Calculated properties

Tl2VSCl5 (space group I4mm, No. 107) | HSE06 | theoretical smallest direct gap: 2.102 eV | hole mass (harmonic mean over directions): 0.768 m_e
Na3GaI4 (space group I4/mmm, No. 139), under uniaxial strain of -1.5% in the [110] direction | PBEsol | theoretical smallest direct gap: 1.801 eV
La8Zn (space group I4/mmm, No. 139), (110) slab, 15.1 Å thin film | HSE06 | theoretical band gap: 0.0 eV
Er2GeCl2 (space group P-3m1, No. 164) | r2SCAN+rVV10 | distance to the next valence band: 0.00 eV